Calculated properties

TbCu(SO4)(OH)3 (space group Pnma) by r²SCAN -> unit cell volume (52 atoms) 550.2 Å³, volume per atom 10.58 Å³
Ca2RhAgN (space group P4/mmm) by HSE -> unit cell volume 96.98 Å³, number of formula units Z 1
tetragonal PbTiO3 (space group P4mm) by revTPSS -> volume of the conventional unit cell (5 atoms) 62.60 Å³
CaLaNpO6 (space group P-31c) by r²SCAN -> unit cell volume 282.6 Å³, number of formula units Z 2
rhombohedral bismuth triiodide by AM05 (remark: it relaxed far from the starting structure) -> volume of the conventional unit cell (hexagonal axes, 24 atoms) 1893 Å³
Ir3NiSi4 (space group R3) by GGA-PBE -> unit cell volume (hexagonal axes) 315.2 Å³, number of atoms in the cell 24
cerium oxychloride (space group P4/nmm) by r²SCAN+U -> unit cell volume 114.7 Å³, number of atoms in the cell 6
monoclinic NaSbS2 (space group C2/c) by r²SCANh -> unit-cell volume 389.8 Å³, number of formula units Z 4